{"formula": "Gd2Cu2Tl", "sg": "Cmmm", "case": "155Gd Mössbauer spectrum", "xc": "DFT (r2SCAN)", "Gd IS (vs. SmPd3 source) [mm/s]": 0.30, "e²qQ for Gd [mm/s]": -0.66, "main component Vzz of the EFG tensor at Gd [×10²¹ V/m²]": -1.51, "asymmetry parameter η of the Gd EFG tensor": 0.18}